Zr3C2 in R-3c | BLYP | unit-cell volume (hexagonal axes, Z = 6) 480.4 Å³
TcAu2I6 in C2/m | r²SCAN+rVV10 | unit-cell volume 682.2 Å³ | number of formula units Z 2
Cu3TeI in P-3m1 | r²SCAN+rVV10 | unit-cell volume (10 atoms) 220.4 Å³
NaBrO3 in P213 | revPBE | unit-cell volume (20 atoms) 347.6 Å³ | volume per atom 17.38 Å³
cubic diamond (C) | DFT-PBEsol | unit-cell volume 44.88 Å³ | number of atoms in the cell 8
Ti3Co8Al in P3m1 | MACE-MPA-0 (machine-learned potential) | unit-cell volume 147.8 Å³ | number of formula units Z 1
CsBrClF in P63mc | DFT-PBEsol | unit-cell volume (Z = 2) 300.4 Å³ | volume per atom 37.56 Å³
AuBaGe in P-6m2 | OFR2 | unit-cell volume (Z = 1) 81.76 Å³
CaSrSn2O6 in Fm-3m | rigid-ion Morse (force field) | unit-cell volume 528.3 Å³ | number of formula units Z 4
TaScO4 in Pmn21 | DFT-PBE | unit-cell volume 235.7 Å³ | number of atoms in the cell 12 | volume per atom 19.64 Å³
Ti2Pd3 in Cmcm | DFT-PBEsol | unit-cell volume 301.4 Å³ | number of atoms in the cell 20
GeSi4C5 in P3m1 | DFT-PBEsol | unit-cell volume 106.5 Å³ | number of atoms in the cell 10 | volume per atom 10.65 Å³
Li2ZrSe3 in C2/m | DFT-PBEsol | unit-cell volume (Z = 4) 476.7 Å³
Ga3InAs2Sb2 in Amm2 | r²SCAN+D4 | unit-cell volume 430.5 Å³ | number of formula units Z 2
TaTiSi4 in Amm2 | LAK | unit-cell volume 176.0 Å³ | number of formula units Z 2 | volume per atom 14.67 Å³
RhRu in Pmma | MACE-MPA-0 (machine-learned potential) | unit-cell volume (Z = 2) 55.55 Å³
In4AsP3 in I-42m | DFT-r2SCAN | unit-cell volume 422.4 Å³ | number of atoms in the cell 16
In2Sc4CN in P-3m1 | mBEEF | unit-cell volume 143.3 Å³ | number of atoms in the cell 8 | volume per atom 17.91 Å³
Cu2BaS3 in Cmcm | DFT-PBEsol | unit-cell volume (Z = 4) 477.7 Å³
YScSe3 in Pnma | r²SCAN+rVV10 | unit-cell volume 464.8 Å³ | number of atoms in the cell 20 | volume per atom 23.24 Å³
Zn2AgCuRb2Se4 in C2/m | DFT-HSE06 | unit-cell volume (20 atoms) 555.9 Å³
CaPtSiGe2 in I4mm | SCAN+rVV10 | unit-cell volume (Z = 2) 185.1 Å³
ZrSe2 in Fm-3m | DFT-PBEsol | unit-cell volume (12 atoms) 275.4 Å³
NaSc2Ti6Mo2N11 in R-3m | DFT-r2SCAN | unit-cell volume (hexagonal axes) 670.6 Å³ | number of formula units Z 3 | volume per atom 10.16 Å³
ReCaN3 in C2/c | DFT-r2SCAN | unit-cell volume 618.8 Å³ | number of formula units Z 8
V19Te16 in Pm | r²SCAN+rVV10 | unit-cell volume 778.4 Å³ | number of formula units Z 1
ZnCdMg2O4 in R-3m | MACE-MPA-0 (machine-learned potential) | unit-cell volume (hexagonal axes) 257.2 Å³ | number of formula units Z 3 | volume per atom 10.72 Å³
Ga2InKBr8 in P-3 | r²SCAN+rVV10 | unit-cell volume 421.2 Å³ | number of formula units Z 1 | volume per atom 35.10 Å³
Mg4AlGaO7 in P63/mmc | DFT-PBEsol | unit-cell volume (Z = 2) 286.5 Å³ | volume per atom 11.02 Å³
InY3S6 in Cmc21 | DFT-HSE06 | unit-cell volume 938.7 Å³ | number of formula units Z 4
In5Y4Sr in P4/mmm | MACE-MPA-0 (machine-learned potential) | unit-cell volume (Z = 1) 281.0 Å³
C3Ge2Si in Imm2 | DFT-PBEsol | unit-cell volume (Z = 2) 140.5 Å³